Simulation summary

Sc3Ir4Ga (space group Pmmm) was studied in DFT (r2SCAN), where its ΔEf equals -0.97 eV atom⁻¹.
Within DFT (r2SCAN), YIrP (space group P63/mmc) is found to have a mean Bader atomic volume of yttrium of 14.5 Å3, a mean Bader atomic volume of iridium of 24.0 Å3 and a mean Bader atomic volume of phosphorus of 18.1 Å3.
LiIn2GeSb (space group I212121) (no spin) was studied in DFT (r2SCAN), where its volume equals 26.8 Å³/atom.
Sc5Mg2Cu2In (space group P4/mbm) was studied in DFT (r2SCAN), where its DOS at EF equals 0.90 per eV per atom.
CsTmZrSe4 (space group P-1) was studied in r²SCAN+rVV10, where its B0 equals 30 GPa.
Cd3ZnS2Te2 (space group P3m1) (at 4.5 GPa) was studied in hybrid DFT (HSE06), where its lowest optical phonon frequency at Γ (imaginary shown as negative) equals 19.02 cm⁻¹.
amorphous La49Hf31Al20 oxide was studied in r²SCAN+rVV10 (remark: a learned potential made the glass), where its κ_min (Cahill-Pohl, 300 K) equals 0.80 W/m·K, its high-temperature limit of the Cahill-Pohl minimum thermal conductivity equals 0.87 W/m·K, its longitudinal sound velocity equals 4.63 km/s and its transverse acoustic velocity equals 2.33 km/s.
Indium at the tin position (In_Sn) (site 5 of 5) in Sn5S9Se (space group P3m1) (1 of 15 replaced) was studied in DFT (r2SCAN) (remark: doubtful: it includes the strain energy of another functional's geometry), where its substitution energy E_sub equals 0.74 eV.
Within DFT (r2SCAN), Li4WO5 (space group P-1) is found to have an energy above the convex hull of 0.0 meV atom⁻¹, a cohesive energy of the solid of 5.24 eV atom⁻¹, a density of 5.48 g/cm³ and an E_form (SOC) of -2.388 eV atom⁻¹.
Hf3TiN4 (space group R-3m) was studied in DFT (r2SCAN), where its free-carrier plasma energy without interband screening equals 7.06 eV, its smallest principal Drude plasma energy ħω_p equals 6.61 eV, its position of the lowest plasmon resonance equals 3.35 eV, its optical transparency window width ΔE above the plasmon equals 0.00 eV, its plasmonic quality factor −ε1/ε2 at 633 nm equals 5.6 and its solar absorptance αs (opaque) equals 14 %.
Sr2MgAu3In4 (space group P-4m2) was studied in DFT (r2SCAN), where its free-carrier plasma energy without interband screening equals 5.52 eV, its smallest principal Drude plasma energy ħω_p equals 4.93 eV, its position of the lowest plasmon resonance equals 10.79 eV, its plasmonic quality factor −ε1/ε2 at 633 nm equals 0.67, its solar absorptance αs (opaque) equals 33 % and its visible light transmission (VLT) through a 10 nm film equals 39 %.
Hf2AlSi3 (space group Amm2) was studied in DFT (r2SCAN), where its number of 5d electrons per hafnium atom in filled states equals 3.4, its Hf 5d-band center vs. EF (occupied states) equals -2.77 eV, its number of 3p electrons per aluminum atom in filled states equals 2.1, its Al 3p-band center vs. EF (occupied states) equals -3.95 eV, its number of 3p electrons per silicon atom in filled states equals 2.8 and its Si 3p-band center vs. EF (occupied states) equals -3.73 eV.
Within r²SCAN+rVV10, Y4IrTe2S (space group P2/m) is found to have an ε2 at 3 eV excluding the intraband (Drude) term of 9.9 and an ε2 at 5 eV excluding the intraband (Drude) term of 11.
MgMnCu4 (space group F-43m) was studied in DFT (r2SCAN), where its Drude plasma frequency equals 5.95 eV, its root mean square (RMS) electron velocity on the Fermi surface equals 6.74 ×10⁵ m/s, its interconnect figure of merit ρλ equals 10.3 ×10⁻¹⁶ Ω m² and its spin polarisation of the current equals 11 %.
MgHgS2 (space group P3m1) (uniaxially strained by +2.25% along [1-100], zero transverse strain) was studied in DFT (r2SCAN), where its lowest optical phonon frequency at Γ (imaginary shown as negative) equals 22.69 cm⁻¹.
C36H34CoN2O6 (space group P-1) was studied in r²SCAN+rVV10, where its volume equals 9.4 Å³/atom.
Within DFT (r2SCAN), YIrH6 (space group F-43m) is found to have a density of 5.94 g/cm³, a formation energy with respect to competing phases of -103 meV atom⁻¹ and a cohesive energy of the solid of 3.74 eV atom⁻¹.
Within r²SCAN+SOC, cubic BaSnO3 is found to have an energy separation between the VBM and the split-off band of 0.018 eV, a VB spin splitting of 0.00 meV, a linear-in-k valence-band spin-splitting parameter of 0.00 eV Å, a magnitude of the conduction-band spin splitting of 0.00 meV and a linear spin-splitting coefficient of the conduction band of 0.00 eV Å.
SrSbF5 (space group Pbcm) was studied in r²SCAN shifted to the HSE06 gap, where its long-wavelength refractive index equals 1.61, its ion-clamped dielectric constant equals 2.58, its index of refraction n for 589 nm light equals 1.62, its Δn (long-wavelength limit) equals 0.045, its Δn(589 nm) equals 0.048 and its Abbe number equals 46.
Within DFT (r2SCAN), Zr5Ru4Al (space group P4/mmm) is found to have a CIE 1976 lightness of 78, an a* of 1, a colour coordinate b* of 3 and a CIELAB chroma of 3.
In2Sc2Ni (space group Fmmm) was studied in TM, where its volume equals 19.8 Å³/atom.
Sc3HfAl8(10-11) (space group R3m) (outermost layer Al, subsurface Sc, 3 Al and Hf) was studied in DFT (r2SCAN), where its workfunction equals 3.97 eV.
Within DFT (r2SCAN), LaAgZn (space group C2/m) is found to have a resistivity–mean free path product along the worst axis of 20.6 ×10⁻¹⁶ Ω m².
Within MS-PBEl, Co2AlSi2 (space group P-3m1) (+1% biaxial strain in the (0001) plane) is found to have a volume of 12.3 Å³/atom.
Within r²SCAN+U, Mg14NiMnO16 (space group Pmmm) (at T = 300 K) is found to have a κ_lat of 30 W/m·K, an isotopically pure lattice thermal conductivity of 31 W/m·K, a lattice thermal conductivity including grain-boundary scattering (100 nm grains) of 13 W/m·K, a phonon thermal diffusivity of 8.9 mm²/s, a ρc_v of 3.31 MJ/(m³ K) and a mode-heat-capacity-weighted average anharmonic linewidth as a percentage of frequency of 0.86.
Within DFT (r2SCAN), Sc2Ti4Ga3N3 (space group C2/c) is found to have a mean Bader atomic volume of scandium of 10.8 Å3, a mean Bader atomic volume of titanium of 9.8 Å3, a mean Bader atomic volume of gallium of 22.3 Å3 and a mean Bader atomic volume of nitrogen of 12.2 Å3.
Within r²SCAN+rVV10, C10H16CuIN4S2 (space group C2/c) is found to have a mean Bader atomic volume of nitrogen of 10.8 Å3, a mean Bader atomic volume of hydrogen of 6.4 Å3, a mean Bader atomic volume of copper of 17.5 Å3, a mean Bader atomic volume of carbon of 9.5 Å3, a mean Bader atomic volume of sulfur of 28.7 Å3 and a mean Bader atomic volume of iodine of 52.6 Å3.
Within DFT-LDA, K5RbBr6 (space group Cm) is found to have an alloy formation enthalpy from the R3m parent compounds RbBr and KBr of 0.833 meV atom⁻¹.
The (110) surface of Cs2Ba4CuZn4Ge4Si25 (space group I-4) was studied in DFT (r2SCAN), where its E_surf equals 0.94 J m⁻².
Within DFT (r2SCAN), TbRhO3 (space group Pnma) (at T = 300 K) is found to have a phonon frequency below which 50% of the heat is carried of 67 cm⁻¹ and a phonon frequency below which 90% of the heat is carried of 241 cm⁻¹.
Within hybrid DFT (HSE06), SrLa8Sc7O24 (space group P-1) is found to have a ΔEf of -3.50 eV atom⁻¹.
Within DFT-LDA, a neutral hydrogen interstitial defect (H_i) in SrCa2PbTe4 (space group P2/m) (32-site supercell) is found to have a total spin magnetic moment of the cell of 0.999 μB and a maximum local spin moment of 0.160 μB.